Simulation summary

At the r2SCAN level, Mn₃CoAs₄ [P2/m] shows a formation energy relative to the convex hull of 33 meV per atom, a cohesive energy (E_coh) of 3.60 eV atom⁻¹, a DOS at the Fermi level of 0.34 per eV per atom, a bare electronic specific heat coefficient γ of 6.40 mJ/(mol K²) and a calculated density of 6.57 g/cm³.
According to r2SCAN+U, CuMn₃Fe₈O₁₆ [R3m] has a formation energy relative to the convex hull of 31 meV per atom, a DOS at the Fermi level of 0.13 per eV per atom, a bare electronic specific heat coefficient γ of 9.0 mJ/(mol K²) and a calculated density of 5.03 g/cm³.
At the r2SCAN+rVV10 level, amorphous tantalum titanium lanthanum oxide (Ta₀.₆₁Ti₀.₂₆La₀.₁₃O₂.₂₄) (remark: a learned potential made the glass) shows a phonon entropy S_ph (T = 300 K) of 2.44 k_B per atom and a zero-point energy of 70.7 meV per atom.
At the r2SCAN level, Ti₂CO [I4₁/amd] shows a formation energy relative to the convex hull of 25 meV per atom, a cohesive energy (E_coh) of 6.89 eV atom⁻¹, a DOS at the Fermi level of 0.38 per eV per atom, a bare electronic specific heat coefficient γ of 3.52 mJ/(mol K²) and a calculated density of 5.16 g/cm³.
According to r2SCAN+U, FeAl₂O₄ [I4₁/amd] has a molar heat capacity at constant volume at 50 K of 7.7 J/(mol K), a molar heat capacity at constant volume at 100 K of 31.5 J/(mol K), a molar heat capacity at constant volume at 200 K of 85.4 J/(mol K), a molar heat capacity at constant volume at 298 K of 119.7 J/(mol K), a molar heat capacity at constant volume at 600 K of 157.5 J/(mol K) and a molar heat capacity at constant volume at 1000 K of 168.0 J/(mol K). Experimentally, FeAl2O4 (Fd-3m) has a heat capacity of 123 J/(mol K) (powder, 298 K, adiabatic calorimetry).
At the r2SCAN level, amorphous Fe74B16Mo10 (remark: a learned potential made the glass) shows a phonon entropy S_ph (T = 300 K) of 3.15 k_B per atom and a zero-point energy of 45.5 meV per atom.
At the r2SCAN level, Ti₂IrPtCu₂In₂ [P4̄m2] shows a formation energy relative to the convex hull of 68 meV per atom, a cohesive energy (E_coh) of 4.82 eV atom⁻¹, a DOS at the Fermi level of 0.64 per eV per atom, a bare electronic specific heat coefficient γ of 12.00 mJ/(mol K²), a calculated density of 11.14 g/cm³ and a formation enthalpy with spin-orbit coupling of -0.468 eV atom⁻¹.
At the r2SCAN level, MgAu₂ZnAl [P3m1] shows a formation energy relative to the convex hull of 16 meV per atom, a cohesive energy (E_coh) of 3.16 eV atom⁻¹, a DOS at the Fermi level of 0.22 per eV per atom, a bare electronic specific heat coefficient γ of 2.65 mJ/(mol K²), a calculated density of 9.43 g/cm³ and a formation enthalpy with spin-orbit coupling of -0.458 eV atom⁻¹.
According to r2SCAN, Y2CuSi3 [Imm2] has a formation energy relative to the convex hull of 31 meV per atom, a cohesive energy (E_coh) of 5.13 eV atom⁻¹, a DOS at the Fermi level of 0.32 per eV per atom, a bare electronic specific heat coefficient γ of 4.56 mJ/(mol K²) and a calculated density of 4.83 g/cm³.
According to r2SCAN+U, NiTaO₄ [I4₁md] has a S_vib(50 K) of 6.6 J/(mol K), a S_vib(100 K) of 25.2 J/(mol K), a S_vib(200 K) of 70.2 J/(mol K), a S_vib(298 K) of 110.4 J/(mol K), a S_vib(600 K) of 199.8 J/(mol K) and a S_vib(1000 K) of 272.4 J/(mol K).
At the r2SCAN level, Ba₂PdAu₇ [P4̄m2] shows a formation energy relative to the convex hull of 65 meV per atom, a cohesive energy (E_coh) of 3.72 eV atom⁻¹, a DOS at the Fermi level of 0.19 per eV per atom, a bare electronic specific heat coefficient γ of 4.6 mJ/(mol K²), a calculated density of 12.37 g/cm³ and a formation enthalpy with spin-orbit coupling of -0.502 eV atom⁻¹.
According to r2SCAN+rVV10, BaNiScTe3 [C2/m] has a formation energy relative to the convex hull of 70 meV per atom, a cohesive energy (E_coh) of 4.43 eV atom⁻¹, a DOS at the Fermi level of 0.30 per eV per atom, a bare electronic specific heat coefficient γ of 4.20 mJ/(mol K²), a calculated density of 6.06 g/cm³ and a formation enthalpy with spin-orbit coupling of -1.282 eV atom⁻¹.
According to r2SCAN, Na₂Cu(OH)₄ [Pna2₁] has a S_vib(50 K) of 12 J/(mol K), a S_vib(100 K) of 47 J/(mol K), a S_vib(200 K) of 124 J/(mol K), a S_vib(298 K) of 188 J/(mol K), a S_vib(600 K) of 329 J/(mol K) and a S_vib(1000 K) of 446 J/(mol K).
According to r2SCAN, In₃P₂As [Pmn2₁] has a min. optical phonon freq. at Γ (imag. as negative) of 45.22 cm^-1, an average linear CTE at 300 K of 4.632 ×10⁻⁶ K⁻¹, a Grüneisen parameter at 300 K of 0.627, a constant-pressure heat capacity at 300 K of 138.24 J/(mol K) and a third-law entropy at 298.15 K of 205.20 J/(mol K).
According to r2SCAN, harmonic, Zr₃RhN [Cmcm] has a high-to-low edge ratio of the lowest-lying vibrational band gap at the r2SCAN level (1 if no gap opens) of 1.53, a vibrational zero-point energy at the r²SCAN level of 40.4 meV per atom and a lattice vibrational entropy (r2SCAN, T = 298 K) of 143.0 J/(mol K).
According to r2SCAN+rVV10, LaRhSb2 [P4/nmm] has a formation energy relative to the convex hull of 77 meV per atom, a cohesive energy (E_coh) of 4.87 eV atom⁻¹, a DOS at the Fermi level of 0.60 per eV per atom, a bare electronic specific heat coefficient γ of 5.72 mJ/(mol K²), a calculated density of 8.05 g/cm³ and a formation enthalpy with spin-orbit coupling of -0.958 eV atom⁻¹.